Calculated properties

Compound  Symmetry  Theory  Remark  Result
Ta₃RhGe₂C  P3m1  r²SCAN  -  total magnetic moment 0.00 μB/formula unit
β-lithium beryllium silicate  -  r²SCAN  -  net moment 0.00 μB/formula unit
Ag2CdI4  I-42m  r2SCAN+rVV10  -  net moment 0.00 μB/formula unit
Li₂BaSn  Pmmn  r²SCAN  -  magnetic moment per formula unit 0.00 μB
HfTaV₂O₆  R3  PBEsol  another spin order may be lower  net magnetic moment per formula unit 1.00 μB
BaCrP2O7  P-1  r2SCAN+U  -  net moment per formula unit 0.00 μB
Ge₂SeS  Pmc2₁  HSE06+D3  -  total spin moment 0.00 μB per formula unit
Ca₁₀(PO₄)₆Se  P3̄  r²SCAN  -  total magnetic moment per formula unit 0.00 μB
Mn₃PtAs  P4̄m2  PBEsol  -  net moment per formula unit 0.00 μB
RbCu₂Br₃  Cmcm  HSEsol  -  total spin moment 0.00 μB per formula unit
Cu₂SnGeO₆  Pmm2  r2SCAN+D3(BJ)  not the ground state  net moment 2.0 μB per formula unit
CsGdTe₄  P4/nbm  LDA+U  other calculations of this phase find no net moment  net magnetic moment per formula unit 7.01 μB